First-principles data

Q: What does MS-B86bl give for trigonal Hf6N2O [P-31m]?
A: The cell volume (Z = 1) is 136.4 Å³ and the volume per atom is 15.16 Å³.

Q: What does PBEsol give for TiAl2 [Pmmn]?
A: The cell volume (6 atoms) is 97.77 Å³.

Task: estimate the HISS result for VGa3 [I4/mmm].
Answer: cell volume (8 atoms) 113.0 Å³

Task: estimate the PBE result for orthorhombic CCo10Pb3Pr [Fmm2].
Answer: cell volume 1765 Å³ and number of formula units Z 8

Task: estimate the SevenNet-l3i5 (machine-learned potential) result for hexagonal Ag2Ni3Y [P6/mmm].
Answer: cell volume 98.47 Å³, number of formula units Z 1 and volume per atom 16.41 Å³

Task: estimate the r²SCAN result for hexagonal Na6S4Zn [P63mc].
Answer: cell volume 469.9 Å³, number of formula units Z 2 and volume per atom 21.36 Å³

Q: What does revPBE give for rhombohedral N3NbTa2 [R32]?
A: The cell volume (hexagonal axes, 18 atoms) is 199.0 Å³ and the volume per atom is 11.06 Å³.

Task: estimate the PET-MAD-S 1.6+D3(BJ) (machine-learned potential) result for cubic KNa3S4Ti [P-43m].
Answer: cell volume (Z = 1) 278.7 Å³